{"compound": "rocksalt lead telluride", "system": "under biaxial strain of +1.5% in the (001) plane, other dimensions fixed", "method": "DFT-PBEsol", "remark": "doubtful", "mean high-frequency relative permittivity": 28.84, "isotropically averaged refractive index n(λ → ∞)": 5.370, "experiment": "unstrained PbTe (Fm-3m): refractive index = 5.7 (infrared); unstrained PbTe (cubic, Fm-3m): electronic permittivity = 33.4 (300 K)"}
{"compound": "potassium antimonide K8Sb3", "space_group": "P-3m1", "method": "DFT-r2SCAN", "volume [Å^3/atom]": 41.2}
{"compound": "cesium orthovanadate (Cs3VO4)", "space_group": "I-43m", "method": "DFT-r2SCAN", "density [g/cc]": 4.41, "atomisation energy per atom [eV atom⁻¹]": 4.52}
{"compound": "B2PSb", "space_group": "P-4m2", "system": "at a pressure of 4 GPa", "method": "rSCAN", "m_e* [m_0]": 0.31}
{"compound": "Th-Be-Sn compound ThBe2Sn2", "space_group": "P-3m1", "method": "DFT-r2SCAN", "formation enthalpy [eV atom⁻¹]": -0.11}
{"compound": "VO", "space_group": "P-62m", "method": "DFT-HSE06", "largest atom-resolved magnetic moment [μB]": 1.97, "magnetization [T]": 0.00}
{"compound": "lithium beryllium phosphate (LiBePO4)", "space_group": "P6422", "method": "r²SCAN+rVV10", "formation enthalpy [eV atom⁻¹]": -2.70}
{"compound": "MgZnO2", "space_group": "P4/mmm", "method": "DFT-PBEsol", "θ_D from elastic constants [K]": 665.0}
{"compound": "W-Nb compound WNb2", "space_group": "P-3m1", "system": "in the WMo2 lattice", "method": "DFT-PBEsol", "average nearest-neighbor distance ⟨d_NN⟩ [Å]": 2.710, "average distance from the Nb site to its 8 nearest neighbors [Å]": 2.715}
{"compound": "Co-Ni compound Co3Ni", "space_group": "P4/mmm", "method": "DFT-r2SCAN", "formation enthalpy [eV atom⁻¹]": 0.05}
{"compound": "zirconium nitride (ZrN)", "space_group": "Fm-3m", "system": "in the ZrC lattice", "method": "MACE-MPA-0 (machine-learned potential)", "remark": "without LO-TO splitting", "maximum zone-center phonon frequency (no LO-TO splitting) [cm^-1]": 351}
{"compound": "tetragonal lead titanate", "space_group": "P4mm", "method": "DFT-PBEsol", "computed E_g [eV]": 1.69}
{"compound": "ordered Ba0.5Sr0.5Cu", "space_group": "P63mc", "method": "DFT-HSE06", "computed E_g [eV]": 0.00}
{"compound": "GaSe:Mg ([Mg] = 10^18 cm⁻³, growth temperature 600 °C, anion share 1)", "method": "VASP (PBEsol)", "log₁₀ of the free-hole density n_h in cm⁻³": 17.81}
{"compound": "KLi(N3)2", "space_group": "I4/mcm", "method": "DFT-PBEsol", "volume [Å^3/atom]": 15.2}
{"compound": "strontium hydrogen selenite (Sr(HSeO3)2)", "space_group": "P-1", "method": "r²SCAN+rVV10", "formation enthalpy [eV atom⁻¹]": -1.48}
{"compound": "zinc chloride (ZnCl2)", "space_group": "R-3m", "method": "PBE+D3(BJ)", "lattice parameter along the a axis [Å]": 3.554, "cell length c [Å]": 17.48, "density [g/cc]": 3.550, "average nearest-neighbor distance ⟨d_NN⟩ [Å]": 2.469, "experiment": "ZnCl2 (tetragonal): density = 2.907 g/cm³"}
{"compound": "AgBi(IO3)4", "space_group": "Cc", "method": "DFT-HSE06", "computed smallest valence-to-conduction band separation at the same k-point [eV]": 3.76}
{"compound": "yttrium copper telluride YCuTe2", "space_group": "P3m1", "method": "DFT-r2SCAN", "high-frequency relative permittivity": 10.78}
{"compound": "B2 ScCu", "space_group": "Pm-3m", "method": "DFT-r2SCAN", "phonon-limited resistivity at 300 K along the most conductive direction (r2SCAN) [μΩ cm]": 23.16, "r2SCAN electrical resistivity anisotropy ratio (max/min)": 1, "r2SCAN electron-phonon resistivity at 77 K in the Ziman approximation [μΩ cm]": 4.62, "relative temperature coefficient of the electron-phonon resistivity, d(ln ρ)/dT, at 300 K [% per K]": 0.349, "electron transport lifetime τ_tr at 300 K (Drude model, r2SCAN) [fs]": 6.9, "r2SCAN plasma frequency [eV]": 5.54}
{"compound": "manganese platinum telluride Mn2PtTe", "space_group": "Cmme", "method": "DFT-r2SCAN", "formation enthalpy [eV atom⁻¹]": -0.59}
{"compound": "HfBe", "space_group": "Cmmm", "method": "PET-OMAD-S (machine-learned potential)", "volume [Å^3/atom]": 14.8}
{"compound": "K-Pd-Bi compound KPdBi", "space_group": "Cmcm", "method": "r²SCAN+rVV10", "computed E_g [eV]": 0.00}
{"compound": "Li2CaGeO4", "space_group": "I-42m", "system": "+3% biaxial strain in the (001) plane", "method": "DFT-PBEsol", "incompressibility [GPa]": 81}
{"compound": "V-Pt compound V2Pt3", "space_group": "Pmm2", "method": "r²SCAN+D4", "remark": "the magnetic order is undecided", "largest atom-resolved magnetic moment [μB]": 1.53, "magnetization [T]": 0.15, "Fermi-level spin polarization magnitude [%]": 19}
{"compound": "lithium titanium fluoride LiTiF3", "space_group": "Pm-3m", "method": "DFT-r2SCAN", "net magnetic moment μ [μB/atom]": 0.00}
{"compound": "PbHfNP", "space_group": "R3m", "system": "2D sheet, 2L", "method": "PBE+D3(BJ)", "cleavage energy [J m⁻²]": 0.73}
{"compound": "iron gallium boride Fe2GaB2", "space_group": "P63/mmc", "method": "DFT-PBE", "volume [Å^3/atom]": 9.8}
{"compound": "Cr2In", "space_group": "I4/mmm", "system": "(110) surface, 6.4 Å film", "method": "DFT-r2SCAN", "specific surface energy [J m⁻²]": 1.63}
{"compound": "cassiterite (tin dioxide)", "system": "(001) plane strained biaxially by +1.5%", "method": "PET-MAD-S 1.6 (machine-learned potential)", "direction-averaged lattice contribution to the thermal conductivity at 300 K [W m-1 K-1]": 40.76, "phonon thermal conductivity κ_ph in the plane normal to c at 300 K [W m-1 K-1]": 32.55, "lattice thermal conductivity κ_L along c at 300 K [W m-1 K-1]": 57.18, "lattice thermal conductivity (κ_xx + κ_yy + κ_zz)/3 at 300 K with one isotope per element [W m-1 K-1]": 43.22, "experiment": "unstrained SnO2 (P42/mnm): thermal conductivity = 0.302 W/(cm K) (ceramic, 310.5 K, 98 wt% SnO2, bulk density 6.56 g/cm3); unstrained SnO2 (rutile, P42/mnm): thermal conductivity = 55 W/(m K) (in the basal plane); unstrained SnO2 (tetragonal, P42/mnm): thermal conductivity = 51.4 W/(m K) (single crystal, along c, 298 K, laser flash)"}
{"compound": "K2Li3InTe4", "space_group": "P42/nnm", "method": "HSEsol", "computed smallest valence-to-conduction band separation at the same k-point [eV]": 2.28, "bandgap calculated with spin–orbit coupling (SOC) [eV]": 2.06, "density [g/cc]": 4.01, "signed distance to the hull of all other phases (positive above) [meV per atom]": -4}
{"compound": "double perovskite barium zinc tungstate", "system": "at a pressure of 2 GPa", "method": "DFT-PBEsol", "lowest zone-center optical phonon frequency (negative if imaginary) [cm^-1]": 104.8, "direction-averaged lattice contribution to the thermal conductivity at 300 K [W m-1 K-1]": 4.515, "lattice thermal conductivity (κ_xx + κ_yy + κ_zz)/3 at 300 K with one isotope per element [W m-1 K-1]": 4.543}